Computed values

According to DFT (PBE), NiP3 (space group Im-3, cubic) has a unit-cell volume of 481.3 Å³ and a number of formula units Z of 8.
According to r2SCAN+rVV10, AgRh2F12 (space group P-1, triclinic) has a unit-cell volume of 196.2 Å³, a number of atoms in the cell of 15 and a volume per atom of 13.08 Å³.
According to DFT (PBE), HfNbO4 (space group Pmmn, orthorhombic) has a unit-cell volume (12 atoms) of 133.4 Å³.
At the r2SCAN meta-GGA level, Sc5As2Te2 (space group Cmce, orthorhombic) shows a unit-cell volume of 788.4 Å³, a number of formula units Z of 4 and a volume per atom of 21.90 Å³.
According to r2SCAN meta-GGA, Ta5Ni21Pt5Te10 (space group I4, tetragonal) has a unit-cell volume (82 atoms) of 1395 Å³.
At the DFT (PBE) level, corundum-type Cr2O3 shows a unit-cell volume (hexagonal axes, 30 atoms) of 292.2 Å³ and a volume per atom of 9.739 Å³.
According to DFT (PBEsol), TaNb2Mo3 (space group Amm2, orthorhombic) has a unit-cell volume of 195.9 Å³ and a number of atoms in the cell of 12.
At the r2SCAN meta-GGA level, In2O3 (space group P-3m1, trigonal) shows a unit-cell volume (5 atoms) of 62.05 Å³.
According to r2SCAN meta-GGA, MgNbF6 (space group P4/m, tetragonal) has a unit-cell volume of 121.9 Å³ and a number of formula units Z of 1.
At the HSE06 hybrid DFT level, In2Ga3N5 (space group Cm, monoclinic) shows a unit-cell volume of 258.3 Å³ and a number of formula units Z of 2.
According to PET-OMat-S (machine-learned potential), Mn4FePtNi4 (space group P4/m, tetragonal) has a unit-cell volume (10 atoms) of 127.5 Å³ and a volume per atom of 12.75 Å³.
According to SevenNet-0 (machine-learned potential), Ga2AlP3 (space group F222, orthorhombic) has a unit-cell volume of 396.1 Å³, a number of atoms in the cell of 24 and a volume per atom of 16.50 Å³.